Calculated properties

Crystal; Space group; Functional; Result
ThCu₄O₈; I4/mmm; r²SCAN; unit cell volume (26 atoms) 398.3 Å³
ZnNaRbS₂; C2/c; AM05; "unit cell volume 507.3 Å³; number of atoms in the cell 20; volume per atom 25.37 Å³"
PtZrSe₂Te₂; C2/m; r²SCAN+rVV10; unit cell volume (Z = 2) 303.4 Å³
Cu₂Sb; Fm3̄m; GGA-PBEsol; "unit cell volume (Z = 4) 213.0 Å³; volume per atom 17.75 Å³"
Ag₂Ba₂Te₃; C2/m; r²SCAN+rVV10; unit cell volume (Z = 4) 925.1 Å³
ordered Ru₂Si₀.₂₅Ge₀.₇₅; P6̄m2; GGA-PBE; "unit cell volume 169.0 Å³; number of atoms in the cell 12; volume per atom 14.08 Å³"
Co2CuSi2; R3m; GGA-PBEsol; "unit cell volume (hexagonal axes) 162.7 Å³; number of formula units Z 3"
ordered Cd₀.₂₅Hg₀.₇₅S; R3m; vdW-DF2; "unit cell volume (hexagonal axes) 702.9 Å³; number of atoms in the cell 24"